Simulation summary

r2SCAN predicts that orthorhombic La₅Al₂ [No. 72] has a rigidity modulus of 13.5 GPa, a modulus of elasticity in tension of 36.3 GPa, a Poisson ratio of 0.34, a density of 5.64 g/cm3, a bulk modulus B of 38.6 GPa and a universal anisotropy index (5G_V/GR + KV/KR − 6) of 1.1.